Simulation summary

When Rh<sub>3</sub>Si<sub>4</sub> (Pnma, #62) is calculated with r2SCAN, the energy above hull is 0.0 meV/atom, the cohesive energy is 5.74 eV/atom, the states at Fermi level is 0.12 per eV per atom, the unenhanced Sommerfeld coefficient is 2.03 mJ/(mol K²) and the density is 7.04 g/cm³. When Rh3Si4 (Pnma) is measured, the density is 7.1 g/cm³ (Rh3Si4 type).
When Al<sub>3</sub>Au<sub>2</sub>IrTiHf<sub>2</sub> (Amm2, #38) is calculated with r2SCAN, the energy above hull is 11 meV/atom, the cohesive energy is 5.45 eV/atom, the states at Fermi level is 0.49 per eV per atom, the unenhanced Sommerfeld coefficient is 10.26 mJ/(mol K²), the density is 11.42 g/cm³ and the formation energy with spin-orbit coupling is -0.800 eV/atom.
We ran r2SCAN on Al<sub>7</sub>AuBa<sub>2</sub> (P4mm, #99) and found that its energy above hull is 0.0 meV/atom, its cohesive energy is 3.66 eV/atom, its states at Fermi level is 0.33 per eV per atom, its unenhanced Sommerfeld coefficient is 7.7 mJ/(mol K²), its density is 4.72 g/cm³ and its formation energy with spin-orbit coupling is -0.401 eV/atom.
When Nb<sub>3</sub>IrTe<sub>6</sub> (P6<sub>3</sub>22, #182) is calculated with r2SCAN, the energy above hull is 137 meV/atom, the cohesive energy is 4.42 eV/atom, the states at Fermi level is 0.50 per eV per atom, the unenhanced Sommerfeld coefficient is 11.9 mJ/(mol K²), the density is 8.46 g/cm³ and the formation energy with spin-orbit coupling is -0.399 eV/atom.
When Ga<sub>3</sub>Ir<sub>4</sub>MnCa<sub>2</sub> (P-4m2, #115) is calculated with r2SCAN, the energy above hull is 27 meV/atom, the cohesive energy is 5.04 eV/atom, the states at Fermi level is 0.33 per eV per atom, the unenhanced Sommerfeld coefficient is 7.7 mJ/(mol K²), the density is 10.2 g/cm³ and the formation energy with spin-orbit coupling is -0.579 eV/atom.
We ran r2SCAN on Hf6GaAs2 (P-62m) and found that its energy above hull is 41 meV/atom, its cohesive energy is 5.95 eV/atom, its states at Fermi level is 0.23 per eV per atom, its unenhanced Sommerfeld coefficient is 4.95 mJ/(mol K²), its density is 12.36 g/cm³ and its formation energy with spin-orbit coupling is -0.756 eV/atom.
When Ta<sub>5</sub>ZrC<sub>6</sub> (C2/m, #12) is calculated with r2SCAN, the energy above hull is 1 meV/atom, the cohesive energy is 8.35 eV/atom, the states at Fermi level is 0.30 per eV per atom, the unenhanced Sommerfeld coefficient is 8.4 mJ/(mol K²), the density is 12.99 g/cm³ and the formation energy with spin-orbit coupling is -0.749 eV/atom.
When V<sub>8</sub>Nb<sub>3</sub>Ti (P3m1, #156) is calculated with r2SCAN, the energy above hull is 21 meV/atom, the cohesive energy is 5.14 eV/atom, the states at Fermi level is 1.22 per eV per atom, the unenhanced Sommerfeld coefficient is 34.4 mJ/(mol K²) and the density is 6.79 g/cm³.
We ran r2SCAN+rVV10 on Ba2Au5Bi3 (Ibam) and found that its energy above hull is 47 meV/atom, its cohesive energy is 3.63 eV/atom, its states at Fermi level is 0.31 per eV per atom, its unenhanced Sommerfeld coefficient is 7.3 mJ/(mol K²), its density is 11.5 g/cm³ and its formation energy with spin-orbit coupling is -0.488 eV/atom.
When SnTlK (C2/m, #12) is calculated with r2SCAN, the energy above hull is 3 meV/atom, the cohesive energy is 2.31 eV/atom, the states at Fermi level is 0.20 per eV per atom, the unenhanced Sommerfeld coefficient is 1.41 mJ/(mol K²), the density is 6.03 g/cm³ and the formation energy with spin-orbit coupling is -0.264 eV/atom.
We ran r2SCAN on Ca2Pt3Ga5 (Ibam) and found that its energy above hull is 0.0 meV/atom, its cohesive energy is 4.42 eV/atom, its states at Fermi level is 0.31 per eV per atom, its unenhanced Sommerfeld coefficient is 7.3 mJ/(mol K²), its density is 9.07 g/cm³ and its formation energy with spin-orbit coupling is -0.860 eV/atom.
We ran r2SCAN on Al<sub>2</sub>Ti<sub>4</sub>ON (P-3m1, #164) and found that its energy above hull is 38 meV/atom, its cohesive energy is 5.63 eV/atom, its states at Fermi level is 0.61 per eV per atom, its unenhanced Sommerfeld coefficient is 11.52 mJ/(mol K²) and its density is 4.41 g/cm³.
When Sn<sub>3</sub>GaMg<sub>4</sub> (Pmm2, #25) is calculated with r2SCAN, the energy above hull is 130 meV/atom, the cohesive energy is 2.50 eV/atom, the states at Fermi level is 0.35 per eV per atom, the unenhanced Sommerfeld coefficient is 6.56 mJ/(mol K²), the density is 4.56 g/cm³ and the formation energy with spin-orbit coupling is -0.070 eV/atom.
When SrMgZn2Ge2 (P-3m1) is calculated with r2SCAN, the energy above hull is 43 meV/atom, the cohesive energy is 2.75 eV/atom, the states at Fermi level is 0.12 per eV per atom, the unenhanced Sommerfeld coefficient is 1.68 mJ/(mol K²) and the density is 5.17 g/cm³.
When ZrNbSe4 (P2/m) is calculated with r2SCAN+rVV10, the energy above hull is 59 meV/atom, the cohesive energy is 5.16 eV/atom, the states at Fermi level is 0.41 per eV per atom, the unenhanced Sommerfeld coefficient is 5.76 mJ/(mol K²) and the density is 5.86 g/cm³.
We ran r2SCAN on SnIn<sub>2</sub>Au<sub>6</sub> (C2/m, #12) and found that its energy above hull is 39 meV/atom, its cohesive energy is 3.30 eV/atom, its states at Fermi level is 0.29 per eV per atom, its unenhanced Sommerfeld coefficient is 6.12 mJ/(mol K²), its density is 14.09 g/cm³ and its formation energy with spin-orbit coupling is -0.113 eV/atom.
We ran r2SCAN on Au<sub>2</sub>Ag<sub>9</sub>Ba<sub>3</sub> (Immm, #71) and found that its energy above hull is 61 meV/atom, its cohesive energy is 3.03 eV/atom, its states at Fermi level is 0.32 per eV per atom, its unenhanced Sommerfeld coefficient is 10.5 mJ/(mol K²), its density is 8.72 g/cm³ and its formation energy with spin-orbit coupling is -0.256 eV/atom.
We ran r2SCAN on Zn<sub>2</sub>PdHf<sub>3</sub> (P4mm, #99) and found that its energy above hull is 19 meV/atom, its cohesive energy is 4.74 eV/atom, its states at Fermi level is 0.51 per eV per atom, its unenhanced Sommerfeld coefficient is 7.26 mJ/(mol K²), its density is 11.87 g/cm³ and its formation energy with spin-orbit coupling is -0.384 eV/atom.
We ran r2SCAN on Y5MgIn6 (Immm) and found that its energy above hull is 51 meV/atom, its cohesive energy is 3.60 eV/atom, its states at Fermi level is 0.56 per eV per atom, its unenhanced Sommerfeld coefficient is 15.7 mJ/(mol K²) and its density is 6.21 g/cm³.
When CrP4O12 (C2/c) is calculated with r2SCAN+U, the energy above hull is 82 meV/atom, the states at Fermi level is 0.08 per eV per atom, the unenhanced Sommerfeld coefficient is 3.1 mJ/(mol K²) and the density is 2.94 g/cm³.
We ran r2SCAN on Ag<sub>3</sub>Mg<sub>2</sub>Y (P4/mmm, #123) and found that its energy above hull is 39 meV/atom, its cohesive energy is 2.92 eV/atom, its states at Fermi level is 0.42 per eV per atom, its unenhanced Sommerfeld coefficient is 6.00 mJ/(mol K²) and its density is 6.38 g/cm³.
When CuAgRb<sub>2</sub>Br<sub>4</sub>Cl<sub>2</sub> (I4/mmm, #139) is calculated with r2SCAN+rVV10, the energy above hull is 17 meV/atom, the cohesive energy is 2.92 eV/atom, the states at Fermi level is 0.20 per eV per atom, the unenhanced Sommerfeld coefficient is 4.6 mJ/(mol K²) and the density is 4.46 g/cm³.
When Cu<sub>4</sub>SrAsP<sub>2</sub> (P4/mmm, #123) is calculated with r2SCAN, the energy above hull is 29 meV/atom, the cohesive energy is 3.79 eV/atom, the states at Fermi level is 0.30 per eV per atom, the unenhanced Sommerfeld coefficient is 5.76 mJ/(mol K²) and the density is 6.22 g/cm³.
We ran r2SCAN+rVV10 on Ti<sub>2</sub>SbTe<sub>2</sub> (R-3m, #166) and found that its energy above hull is 75 meV/atom, its cohesive energy is 4.20 eV/atom, its states at Fermi level is 0.61 per eV per atom, its unenhanced Sommerfeld coefficient is 7.20 mJ/(mol K²), its density is 6.22 g/cm³ and its formation energy with spin-orbit coupling is -0.671 eV/atom.